- In$_{2}$Sn$_{5}$ (R-3m): LAK (remark: doubtful) average DOS within approximately ±0.2 eV of the Fermi level 0.424 states/eV per atom
- amorphous Zr60Al28Hf12 oxide: r2SCAN+rVV10 (remark: a learned potential made the glass) mass density (ρ) 5.561 g/cm^3, Young's modulus E 143.656 GPa, average number of nearest neighbors per cation 6.075, average bond distance 2.061 Å, ΔE$_{f}$ -3.558 eV atom⁻¹
- (11-20)-oriented Pt$_{2}$CuIn$_{4}$ surface (R-3m), 4.3 Å thin film: DFT-LDA (remark: doubtful: it includes the strain energy of another functional's geometry) surface energy σ 1.18 J/m2
- ordered In$_{0.5}$Sc$_{0.5}$N (P3m1): DFT (PBEsol) CBM effective mass 0.14 m0
- Li4CoF6 (Cmcm): r2SCAN+U hole mass along the a-axis 4.9 m0
- AgGaGeS4 (I-4): r2SCAN shifted to the HSE06 gap refractive index extrapolated to infinite wavelength 2.38, electronic dielectric constant 5.68, refractive index n (λ = 589 nm) 2.51, double refraction at long wavelengths 0.059, Δn(589 nm) 0.059, Abbe value 14
- MgCd2S2Te (P3m1): PET-OMAD-S (machine-learned potential) cell volume per atom 27.0 A^3/atom
- AlInAs$_{2}$ (100) [zincblende (110)]/AgInS$_{2}$ (110) heterointerface, coincidence cell 2: r2SCAN+rVV10 with HSE06 band edges (remark: not checked against measurements) hole barrier from AlInAs$_{2}$ into AgInS$_{2}$ 0.91 eV, electron barrier from AgInS$_{2}$ into AlInAs$_{2}$ 0.86 eV
- Y$_{2}$O$_{2}$Te (P6$_{3}$/mmc): r2SCAN meta-GGA average Y Bader charge 2.10 e, average O Bader charge -1.45 e, average Te Bader charge -1.29 e
- Ir$_{4}$PdB$_{4}$ (P-1): r2SCAN meta-GGA imaginary part of the interband dielectric function at 3 eV 13, imaginary part of the interband dielectric function at 5 eV 9.9
- InN (11-20)/AgAlS$_{2}$ (101) heterointerface: r2SCAN+rVV10 with HSE06 band edges hole barrier from InN into AgAlS$_{2}$ 0.29 eV, electron barrier from AgAlS$_{2}$ into InN -2.22 eV
- LiAuH$_{2}$ (R-3m), -3% axial strain in the [11-20] direction: DFT (PBEsol) theoretical bandgap 0.00 eV